{"formula": "orthorhombic strontium digermanide", "xc": "r2SCAN", "formation energy from the elements [eV/atom]": -0.56}
{"formula": "KNaN2Cl", "sg": "C2/m", "xc": "vdW-DF3-opt2", "formation energy from the elements [eV/atom]": -0.91}
{"formula": "Rh₄Pt₅", "sg": "I4/mmm", "xc": "r2SCAN", "formation energy from the elements [eV/atom]": -0.02}
{"formula": "Hf4ZrCo5", "sg": "P4/mmm", "xc": "r2SCAN", "formation energy from the elements [eV/atom]": -0.39}
{"formula": "orthorhombic ZnSiN2", "sg": "Pna21", "case": "no spin", "xc": "r2SCAN", "formation energy from the elements [eV/atom]": -0.97}
{"formula": "YAu₄CuGa₂", "sg": "P4/mmm", "xc": "MS0", "remark": "doubtful: it includes the strain energy of another functional's geometry", "formation energy from the elements [eV/atom]": -0.41}
{"formula": "K3Cu2HP4O14", "sg": "P-1", "xc": "r2SCAN+U", "formation energy from the elements [eV/atom]": -2.20}
{"formula": "CaMg₃La₂Pt₄", "sg": "C222", "xc": "MACE-MPA-0 (machine-learned potential)", "formation energy from the elements [eV/atom]": -0.88}
{"formula": "CdGa₄Sb₄Se", "sg": "Imm2", "xc": "r2SCAN+rVV10", "formation energy from the elements [eV/atom]": -0.28}
{"formula": "Zr₂VFe₃", "sg": "R-3m", "xc": "LDA", "remark": "doubtful: it relaxed to a cell whose proportions differ from the given one's by over 8%", "formation energy from the elements [eV/atom]": -0.37}
{"formula": "Cu₂InBS₄", "sg": "I-4", "xc": "PBEsol+D3", "remark": "doubtful: it includes the strain energy of another functional's geometry", "formation energy from the elements [eV/atom]": -0.52}
{"formula": "NaLi₂Sb", "sg": "R3m", "xc": "PET-OMat-S (machine-learned potential)", "formation energy from the elements [eV/atom]": -0.52}
{"formula": "KIn₅S₈", "sg": "C2/m", "xc": "r2SCAN", "formation energy from the elements [eV/atom]": -0.88}
{"formula": "Zn₃₁SnO₁₆Se₁₆", "sg": "C2", "xc": "r2SCANh", "formation energy from the elements [eV/atom]": -1.15}
{"formula": "Hf₂Sn", "sg": "I4/mcm", "xc": "r2SCAN", "formation energy from the elements [eV/atom]": -0.33}
{"formula": "Ti4AuSiC2", "sg": "P-6m2", "xc": "PET-MAD-S 1.6 (machine-learned potential)", "formation energy from the elements [eV/atom]": -0.84}
{"formula": "NbOsSb", "sg": "F-43m", "xc": "r2SCAN", "formation energy from the elements [eV/atom]": -0.39}
{"formula": "YOsO₄", "sg": "Pc", "xc": "HSE06", "formation energy from the elements [eV/atom]": -2.10}
{"formula": "V₂PdN", "sg": "P6₃/mmc", "xc": "PET-MAD-S 1.6 (machine-learned potential)", "formation energy from the elements [eV/atom]": -0.79}
{"formula": "ZrCoNiSi2", "sg": "I-4m2", "xc": "r2SCAN", "formation energy from the elements [eV/atom]": -0.80}
{"formula": "Sr₂PtAg₃Sn₄", "sg": "P-4m2", "xc": "r2SCAN", "formation energy from the elements [eV/atom]": -0.46}
{"formula": "Ba₇P₃N", "sg": "Cmcm", "xc": "r2SCAN+rVV10", "formation energy from the elements [eV/atom]": -1.00}
{"formula": "Pd₄AgTe", "sg": "P2₁/m", "xc": "r2SCAN", "formation energy from the elements [eV/atom]": -0.20}
{"formula": "Ba₂AuO₂Br", "sg": "R-3m", "xc": "r2SCAN", "formation energy from the elements [eV/atom]": -2.27}
{"formula": "C14 HfAl₂", "xc": "r2SCAN+rVV10", "formation energy from the elements [eV/atom]": -0.51}
{"formula": "half-Heusler TiNiPb", "sg": "F-43m", "xc": "LDA", "formation energy from the elements [eV/atom]": -0.24}
{"formula": "KLi₂Sb", "sg": "R3m", "xc": "PET-OMat-S (machine-learned potential)", "formation energy from the elements [eV/atom]": -0.55}
{"formula": "Pd₃PtSe₄", "sg": "P4₂/m", "xc": "r2SCAN", "formation energy from the elements [eV/atom]": -0.39}
{"formula": "RuV5Te12", "sg": "C2/m", "xc": "r2SCAN+rVV10", "formation energy from the elements [eV/atom]": -0.40}
{"formula": "Cd₃Te₂S", "sg": "P31m", "xc": "r2SCAN", "formation energy from the elements [eV/atom]": -0.62}
{"formula": "Sc₂TiAs₃", "sg": "I4/mmm", "xc": "HSE06", "remark": "doubtful: it includes the strain energy of another functional's geometry", "formation energy from the elements [eV/atom]": -1.36}
{"formula": "C10H12Cl2AuN4O2", "sg": "P-1", "xc": "HSE06+D3(BJ)", "remark": "doubtful: it includes the strain energy of another functional's geometry", "formation energy from the elements [eV/atom]": -0.15}